Computed values

| Formula | Space group | Method | Result |
|---|---|---|---|
| TaNb₂Ru₆Pt₃ | C2/m | DFT-r2SCAN | cell volume (Z = 2) 354.2 Å³; volume per atom 14.76 Å³ |
| SrBi₂Se₄ | R3̄m | r²SCAN+rVV10 | unit cell volume (hexagonal axes) 621.2 Å³; number of atoms in the cell 21; volume per atom 29.58 Å³ |
| Sc₂TiMnAu₈ | I4/mmm | DFT-r2SCAN | unit-cell volume 422.2 Å³; number of atoms in the cell 24; volume per atom 17.59 Å³ |
| RhPt₃In | Cmcm | DFT-r2SCAN | volume of the conventional unit cell (20 atoms) 314.4 Å³ |
| diamond (C) | - | DFT-r2SCAN | unit cell volume (8 atoms) 45.12 Å³; volume per atom 5.640 Å³ |
| InCl | Fm3̄m | DFT-r2SCAN | volume of the conventional unit cell 260.5 Å³; number of formula units Z 4 |
| MgHg₄S₅ | I4̄m2 | BLYP+D3(BJ) | unit cell volume 498.1 Å³; number of formula units Z 2 |
| FeCoPtNi | Pmmm | PET-OMat-S (machine-learned potential) | conventional cell volume 49.57 Å³; number of atoms in the cell 4; volume per atom 12.39 Å³ |
| Zn₂GaO₂(BO₃) | Pbam | DFT-HSE06 | cell volume 344.9 Å³; number of formula units Z 4 |
| B1 MgS | - | PBEsol, at 300 K with vibrations, on the crystal relaxed again in that | volume of the unit cell 141.7 Å³; number of formula units Z 4 |
| CsBiRe₂O₈ | P3̄m1 | DFT (LDA) | volume of the conventional unit cell 237.3 Å³; number of formula units Z 1 |
| Cd₂Si₂P₃Sb | C2 | PET-OMat-S (machine-learned potential) | unit cell volume (16 atoms) 380.2 Å³ |
| PbHgZnSe₃ | P3m1 | DFT-r2SCAN | unit cell volume (Z = 1) 180.2 Å³; volume per atom 30.04 Å³ |
| Zr₃TiO₈ | C222 | DFT-PBE | unit cell volume 332.0 Å³; number of formula units Z 2; volume per atom 13.83 Å³ |
| LiAuS | Cmme | r²SCAN+rVV10 | unit cell volume (Z = 4) 224.4 Å³ |
| YTe₂ | Immm | r²SCAN+rVV10 | conventional cell volume (Z = 4) 364.6 Å³ |
| ScCoAl2 | P4/mmm | DFT-r2SCAN | unit-cell volume 60.75 Å³; number of atoms in the cell 4 |
| cubic CaZrO3 | Pm-3m | vdW-DF2 | conventional cell volume (Z = 1) 73.25 Å³ |
| LiCa₂NS | P4/mmm | PET-MAD-S 1.6+D3(BJ) (machine-learned potential) | unit cell volume 86.27 Å³; number of formula units Z 1; volume per atom 17.25 Å³ |
| SbAs | R3m | HSEsol | unit cell volume (hexagonal axes, 6 atoms) 150.8 Å³ |
| Ba₄NpS₆ | R3̄c | r²SCAN+rVV10 | unit-cell volume (hexagonal axes) 1952 Å³; number of formula units Z 6 |
| Hg₄ZnS₅ | R3m | DFT-r2SCAN | unit cell volume (hexagonal axes) 740.0 Å³; number of formula units Z 3 |
| Sc₆CN₂ | C2/m | DFT-HSE06 | unit-cell volume (Z = 2) 294.4 Å³ |
| MoZn₇ | Fm3̄m | DFT-r2SCAN | volume of the unit cell 457.0 Å³; number of formula units Z 4; volume per atom 14.28 Å³ |